Ga4NP2As (Pmm2, orthorhombic) by HSE03 -> unit cell volume 147.0 Å³, number of formula units Z 1, volume per atom 18.37 Å³
YbCoIn5 (P4/mmm, tetragonal) by PBEsol -> volume of the unit cell (Z = 1) 149.6 Å³